A neutral vacancy on the Sc sublattice (V_Sc) in Sc4S (R-3m) (site 6c at 0 0 0.38, Sc-rich) was studied in DFT (r2SCAN), where its E_f (unrelaxed) equals 2.21 eV and its change in net magnetisation equals 0.4 μB.

Within DFT (r2SCAN), a neutral vacancy on the Gd sublattice (V_Gd) in Zr3Gd4O12 (P-1) (site 2i at 0.38 0.7 0.87, Gd-rich) is found to have an E_f (unrelaxed) of 15.53 eV and a change in net magnetisation of 6 μB.

Within r²SCAN+rVV10, a neutral vacancy on the K sublattice (V_K) in KP (P2_12_12_1) (site 4a at 0.17 0.34 0.78, K-rich) is found to have an E_f (unrelaxed) of 1.88 eV.

A neutral vacancy on the Y sublattice (V_Y) in PdYGe (Imm2) (site 4d at 0 0.33 0.01, Y-rich) was studied in DFT (r2SCAN), where its E_f (unrelaxed) equals 4.06 eV and its change in net magnetisation equals 0.0 μB.

A neutral O vacancy in Ag3In(PO4)2 (C2/m) (site 4i at 0.24 0 0.11, O-rich) was studied in DFT (r2SCAN) (remark: Another defect let the crystal relax to a form that is 3 meV per atom lower, so the crystal is unstable at 0 K), where its E_f (unrelaxed) equals 4.43 eV and its change in net magnetisation equals 0.0 μB.

Within DFT (r2SCAN), a neutral vacancy on the La sublattice (V_La) in ScLaGe (I4/mmm) (La-rich) is found to have an E_f (unrelaxed) of 3.30 eV.

Within DFT (r2SCAN), a neutral vacancy on the Si sublattice (V_Si) in Ti5Si4 (P4_12_12) (site 8b at 0.14 0.79 0.92, Si-rich) is found to have an E_f (unrelaxed) of 3.52 eV and a change in net magnetisation of 0.0 μB.

A neutral vacancy on the Ba sublattice (V_Ba) in PdBa (Cmcm) (Ba-rich) was studied in DFT (r2SCAN), where its E_f (unrelaxed) equals 3.26 eV and its change in net magnetisation equals 0.0 μB.